Simulation summary

Crystal	Space group	Case	Functional	Remark	Result
orthorhombic TeO3	Pnma	calculated at 300 K	r2SCAN	-	median mean free path of heat-carrying phonons 75 nm; median speed of heat-carrying phonons 4.8 km s⁻¹; τ_median of heat-conducting phonons 15 ps
orthorhombic lanthanum silver selenide (LaAgSe2)	P212121	-	r2SCAN+rVV10	-	C11 73.2 GPa; C12 35.9 GPa; C13 46.2 GPa; C22 59.6 GPa; C23 40.1 GPa; C33 87.7 GPa
monoclinic C12H15NO2	P21	-	r2SCAN+rVV10 shifted to the HSE06 gap	-	n(0) 1.71; electronic contribution to the dielectric constant 2.94; refractive index at a wavelength of 589 nm 1.74; long-wavelength birefringence 0.215; Δn(589 nm) 0.240; Abbe number V_d 33
tetragonal Rh8Zn intermetallic	I4/mmm	-	r2SCAN	-	formation energy per atom -0.04 eV/atom
Pnnm NiSb2(110) on I4mm BaSrTi2O6(110) [perovskite (100)]	-	-	r2SCAN+rVV10	this method failed a lab check: work of separation	ideal work of separation 1.02 J/m²
tetragonal CdZnTe2(001) [zincblende (100)] deposited on cubic magnesium phosphide (100)	-	-	r2SCAN+rVV10	-	ideal work of separation 0.795 J/m²; shortest interfacial contact distance 2.31 Å; interfacial dipole energy 1.08 eV
monoclinic Ga2O3	-	titanium-nitrogen pair (Ti_Ga–N_O)	HSE06	N_O–Ti_Ga(+4) may not be converged	net spin moment at charge +4 0 Bohr magnetons
orthorhombic hafnium titanium nitride (Hf2TiN)	Immm	-	r2SCAN	-	one-dimensional rms displacement of Hf atoms at 298 K 0.063 Å; one-dimensional rms displacement of Ti atoms at 298 K 0.069 Å; one-dimensional rms displacement of N atoms at 298 K 0.066 Å
Y3SiTe2	Immm	-	r2SCAN	-	(1/ρ)(dρ/dT) at room temperature 0.36 % per K; electrical resistivity at 77 K 4.2 micro-ohm cm; ρ_wire (8 nm, 300 K, best of three axes) 37 micro-ohm cm; 300 K current-weighted mean free path of conduction electrons 10 nm; τ_Drude (300 K) 15 fs; Wiedemann–Franz electronic thermal conductivity at room temperature 29 W m-1 K-1
trigonal praseodymium oxysulfide (0001) with a cubic MgAu(111) overlayer	-	-	r2SCAN+rVV10 with HSE06 band edges	this method failed a lab check: a barrier's change between two metals on one substrate; 4f levels left out	Schottky barrier to the conduction band 1.04 eV; Schottky barrier to the valence band 2.84 eV
BaGe7P12	R-3	-	r2SCAN	-	number of electrons in occupied 5p states per Ba atom 6.0; centroid of the occupied Ba 5p PDOS (E_VBM = 0) -13.51 eV; number of electrons in occupied 4s states per Ge atom 1.3; centroid of the occupied Ge 4s PDOS (E_VBM = 0) -9.38 eV; number of electrons in occupied 4p states per Ge atom 2.5; centroid of the occupied Ge 4p PDOS (E_VBM = 0) -4.77 eV
Mn5Si3	I4/mcm	-	r2SCAN	-	D(E_F) 0.50 per eV per atom